Crystal & Space group & System & Functional & Remark & Electron effective mass [m_e] \\
\hline
Li2GeSe3 & Cc & - & DFT-PBEsol & doubtful & 0.35 \\
chromium trioxide & Amm2 & - & r²SCAN+rVV10 & - & 1.80 \\
ordered GaAs$_{0.5}$P$_{0.5}$ & Pmc2$_{1}$ & superlattice with a 1 + 1 repeat & HSE03 & - & 0.17 \\
ScGaAl2N4 & P-42m & - & TASK & - & 0.49 \\